Computed values

At the r²SCAN+U level, IrNiO6Pt [P-31c, no. 163] shows a computed whole band gap of the insulating spin of 2.34 eV.